Task: estimate the PBEsol+D3 result for C18H12N4 in P-1.
Answer: computed bandgap energy 1.5 eV

Task: estimate the r²SCAN result for Y3Co3Al in Cmcm.
Answer: Bader partial charge averaged over Y sites 1.47 e, Bader partial charge averaged over Co sites -1.64 e and Bader partial charge averaged over Al sites 0.51 e

Q: What does r²SCAN give for CdCeNa2O4 in P2/m (T/K = 300)?
A: The third-order force as a percentage of the second-order force for classical thermal displacements is 18, the percentage contribution of four-phonon processes to the scattering of heat-carrying phonons is 12 and the coherence contribution to lattice thermal conductivity in percent is 10.

Q: What does r2SCAN+rVV10 give for the 121Sb Mössbauer spectrum of LaOSbTe2 in P4/nmm?
A: The Sb IS vs. InSb is -4.91 mm/s, the Sb Mössbauer quadrupole coupling constant e²qQ is 2.45 mm/s, the antimony electric field gradient (Vzz) is -5.60 ×10²¹ V/m² and the Sb-site field-gradient asymmetry parameter is 0.00.

Q: What does r2SCAN+rVV10 give for Cs4Pu3S8Sc in R-3m?
A: The ab-plane effective electron mass is 6.8 m₀ and the electron effective mass me* along the c direction is 43 m₀.

Q: What does r2SCAN+rVV10 give for GaSiTe4 in I-4?
A: The tellurium electric field gradient (Vzz) is -34.6 ×10²¹ V/m² and the Te-site field-gradient asymmetry parameter is 0.94.

Q: What does r2SCAN+rVV10 give for glassy HfO2–SiO2 (74 mol% HfO2, 26 mol% SiO2) (remark: a learned potential made the glass)?
A: The harmonic phonon specific heat at 100 K is 0.128 J/(g K), the harmonic phonon specific heat at 150 K is 0.191 J/(g K), the harmonic phonon specific heat at 200 K is 0.242 J/(g K), the harmonic phonon specific heat at 250 K is 0.281 J/(g K), the harmonic phonon specific heat at 300 K is 0.312 J/(g K) and the harmonic phonon specific heat at 400 K is 0.353 J/(g K).

Q: What does r²SCAN give for CaPtH6 in R-3m?
A: The E_form is -0.5 eV atom⁻¹.

Q: What does r2SCAN with spin–orbit coupling give for electrons in BFMg2O3 in Pnma?
A: The thermoelectric power at 900 K and a carrier density of 1e+18 cm⁻³ is -542 uV/K, the thermoelectric power at 900 K and a carrier density of 1e+19 cm⁻³ is -345 uV/K and the thermoelectric power at 900 K and a carrier density of 1e+20 cm⁻³ is -163 uV/K.

Task: estimate the HSE06 result for BiCu2O2PrS2 in P4mm (remark: 4f levels left out).
Answer: computed min. direct gap 1.56 eV

Task: estimate the r²SCAN result for ZrTiZn4 in Pmmm.
Answer: E_form -0.3 eV atom⁻¹

Task: estimate the r²SCAN result for YAB (yttrium aluminum borate).
Answer: highest infrared-active longitudinal optical mode frequency 1467 1/cm

Q: What does r2SCAN with hybrid band edges give for an a-Al0.7Sm0.3O1.5/GaN stack (remark: a learned potential made the glass; 4f levels left out)?
A: The valence-band offset (GaN minus Al0.7Sm0.3O1.5) is 1.275 eV.

Q: What does HSE06 with spin–orbit coupling give for holes in In5Sb3SnTe in P1?
A: The thermoelectric power at 900 K and a carrier density of 1e+18 cm⁻³ is -65 uV/K, the thermoelectric power at 900 K and a carrier density of 1e+19 cm⁻³ is 157 uV/K, the thermoelectric power at 900 K and a carrier density of 1e+20 cm⁻³ is 189 uV/K and the thermoelectric power at 900 K and a carrier density of 1e+21 cm⁻³ is 69 uV/K.

Task: estimate the r2SCAN+U with independent particles and HSE06's gap, at 589 nm result for VO in Pmmn (gap: HSE06, wavelength: 589, thickness: 500).
Answer: sub-direct-gap refractive index n(589 nm) 2.38 and Δn at 589 nm (for hν < direct Eg) 0.116

Task: estimate the r²SCAN result for NiSiV in Pnma.
Answer: mass per unit volume 6.26 g/cc, formation energy ΔEcp relative to the most competing phases -51 meV/atom, E_coh 5.28 eV atom⁻¹ and D(EF) 0.24 per eV per atom

Task: estimate the HSE06 result for Cl6GdKRb2 in Fm-3m.
Answer: computed min. direct gap 6.14 eV

Task: estimate the r²SCAN result for CMo3Re2 in P4132.
Answer: nearest-neighbour bond length d(Mo–C) 2.16 Å and closest Re–Re contact distance 2.56 Å

Task: estimate the r²SCAN result for O4RuZn in P2/c (T/K = 300).
Answer: third-order force as a percentage of the second-order force for classical thermal displacements 16, percentage contribution of four-phonon processes to the scattering of heat-carrying phonons 6 and coherence contribution to lattice thermal conductivity in percent 7

Q: What does r²SCAN give for Au4Ba3La in P4/mmm?
A: The closest Au–Au contact distance is 3.18 Å, the nearest-neighbour bond length d(La–Au) is 3.20 Å and the nearest-neighbour bond length d(Ba–Au) is 3.42 Å.

Q: What does SG4 give for the neutral point defect H_i in Si3Yb in I4/mmm (simulation box of 64 atoms)?
A: The density of states within about 0.4 eV of the Fermi energy is 0.330 states/eV per atom.

Task: estimate the r2SCAN with HSE06 band edges result for the point defect Si_Ga in gallium sesquisulfide in Imm2.
Answer: number of unpaired electrons in the +1 charge state 0.00, number of unpaired electrons in the 0 charge state 1 and number of unpaired electrons in the -1 charge state 0.00

Task: estimate the r2SCAN+U+rVV10 result for CsCu2I8Tc in C2/m.
Answer: volume per atom 36 A^3/atom

Task: estimate the r2SCAN+rVV10 with HSE06 band edges result for H vacancy in C7H10Al3FNO12P3 in P-1 (site 2i at 0.07 0.42 0.41).
Answer: FWHM at 300 K of the luminescence from hole capture by a centre of charge -1 0.74 eV